At the r²SCAN+D4 level, ZnSb2 (P-3m1) shows a volume of the conventional unit cell of 180.6 Å³, a number of formula units Z of 2 and a volume per atom of 30.10 Å³.

According to PBE, Fe6Co6PtNi (P4mm) has a volume of the unit cell (Z = 1) of 165.1 Å³.

At the rigid-ion Morse (force field) level, Mg2ZrSnO6 (Fm-3m) shows a unit cell volume (Z = 4) of 534.0 Å³.

At the r2SCAN level, Sr3ScInSb4 (C2/m) shows a volume of the conventional unit cell (36 atoms) of 1206 Å³.

At the PBE+U level, Cs2NaFeF6 (Fm-3m) shows a unit cell volume of 678.9 Å³ and a number of atoms in the cell of 40.

According to PET-MAD-S 1.6 (machine-learned potential), K3RbMgP2 (R3m) has a conventional cell volume (hexagonal axes) of 793.7 Å³ and a number of formula units Z of 3.

According to HSE06, PbCd2HgSe4 (Aem2) has a unit cell volume (32 atoms) of 1014 Å³.

According to PET-OMat-S (machine-learned potential), AgZnN (P63/mmc) has a unit cell volume of 84.14 Å³, a number of atoms in the cell of 6 and a volume per atom of 14.02 Å³.

At the r2SCAN level, TiAl2 (P63/mmc) shows a unit cell volume (12 atoms) of 189.7 Å³.

At the PET-OMat-S (machine-learned potential) level, SnTaGe2 (Pmc21) (remark: doubtful: it relaxed to a cell whose proportions differ from the given one's by over 8%) shows a unit-cell volume (8 atoms) of 176.0 Å³.

At the r2SCAN level, silver(I) iodide (P321) shows a unit cell volume of 196.1 Å³ and a number of formula units Z of 3.

According to r2SCAN, ZrTaAlC (Imm2) has a unit cell volume (32 atoms) of 499.9 Å³.

According to Stillinger-Weber (force field), cadmium(II) sulfide (Cmc21) has a cell volume (16 atoms) of 397.3 Å³ and a volume per atom of 24.83 Å³.

At the PET-OMat-S (machine-learned potential) level, Hg2SeTe (Pmn21) shows a unit cell volume (8 atoms) of 270.3 Å³.

According to r2SCAN, CaCoZn2Ga (P4/mmm) has a cell volume of 93.75 Å³ and a number of atoms in the cell of 5.

At the MACE-MPA-0 (machine-learned potential) level, Mg2TiGeSe6 (R3) shows a unit cell volume (hexagonal axes, 30 atoms) of 697.5 Å³ and a volume per atom of 23.25 Å³.